Calculated properties

Calculations on Pd8Zn9 in Immm with r2SCAN meta-GGA yield a formation energy of -0.56 eV per atom. Calculations on Ni$_2$HfZrS$_6$ in P3m1 with r2SCAN+rVV10 yield a formation energy of -1.20 eV per atom. Measurements on FeWO4 (P2/c) find a formation enthalpy of -1.9951 eV/atom (298 K). Calculations on wolframite-type ferrous tungstate with GGA-PBEsol yield a formation energy of -1.81 eV per atom. Calculations on MnFeVF6 in C2 with r2SCAN+U yield a formation energy of -2.79 eV per atom. With SevenNet-l3i5 (machine-learned potential), we obtain for Fe$_6$AlGaGe$_4$ in Immm a formation energy of -0.24 eV per atom. With GGA-PBEsol, we obtain for ScMgLa2 in Pmm2 a formation energy of 0.04 eV per atom. Calculations on Mn$_2$GeS$_4$ in I$\bar{4}$ with r2SCAN meta-GGA yield a formation energy of -0.80 eV per atom. Calculations on Nb$_3$Co$_3$Pt$_2$ in Pmm2 with HSE06 hybrid DFT (remark: doubtful: it includes the strain energy of another functional's geometry) yield a formation energy of -0.35 eV per atom. With r2SCAN+U+rVV10, we obtain for Na$_3$In$_3$VCl$_8$ in R$\bar{3}$m a formation energy of -1.49 eV per atom. With DFT-LDA, we obtain for SnSe$_5$ in C2/m (remark: doubtful: it includes the strain energy of another functional's geometry) a formation energy of -0.09 eV per atom. Calculations on Mg$_3$Co$_4$Ge$_3$ in P2$_1$/m with r2SCAN meta-GGA yield a formation energy of -0.14 eV per atom. With GGA-PBEsol, we obtain for Na$_2$TiWN$_4$ in I$\bar{4}$ a formation energy of -0.83 eV per atom. Calculations on Ba$_2$ZnCd in Imm2 with PET-OMat-S (machine-learned potential) yield a formation energy of -0.18 eV per atom. Calculations on hafnium germanate in I4$_1$/a with r2SCAN meta-GGA yield a formation energy of -2.83 eV per atom. With r2SCAN+rVV10, we obtain for Na$_3$Ag$_2$Br$_5$ in I4/mmm a formation energy of -1.25 eV per atom. With r2SCAN+D3(BJ), we obtain for HfPtTe$_4$ in P2/m a formation energy of -0.59 eV per atom. With r2SCAN meta-GGA, we obtain for La5AgAl4 in P4/mmm a formation energy of -0.36 eV per atom. With GGA-PBEsol, we obtain for TaNbAg$_3$ in Cmcm a formation energy of 0.23 eV per atom. Calculations on Ca$_2$Ge$_3$O$_8$ in C2/m with HSE06 hybrid DFT yield a formation energy of -2.23 eV per atom. With r2SCAN+rVV10, we obtain for MnVTe$_4$ in P2/m a formation energy of -0.44 eV per atom. Calculations on YAB (yttrium aluminium borate) in R32 with r2SCAN+rVV10 yield a formation energy of -3.13 eV per atom. With r2SCAN meta-GGA, we obtain for Cu6Al2Si in Immm a formation energy of -0.12 eV per atom. Calculations on C12H9Cl4N2O2 in P-1 with r2SCAN+rVV10 yield a formation energy of -0.19 eV per atom. Calculations on Cd$_5$Pb$_2$S$_6$Se in R3m with GGA-PBEsol yield a formation energy of -0.50 eV per atom.